Simulation summary

We ran Boltzmann equation in PET-OMat, on a structure that the potential relaxed and DFT didn't on vanadium(II) fluoride (VF2) (Pnma) (temperature: 300) (remark: without scattering by spins) and found that its lattice thermal conductivity along the b axis at room temperature from the Boltzmann transport equation with a machine-learning potential is 7.38 W/(m K) and its c-axis κ_lat at room temperature from Boltzmann transport with a machine-learned force field is 26.32 W/(m K).